orthorhombic Ag2O3 (Fdd2) was studied in DFT-LDA, where its theoretical energy gap equals 0.4 eV. Pb4TiO6 (Cc) was studied in HSE06 hybrid DFT, where its theoretical energy gap equals 3.3 eV.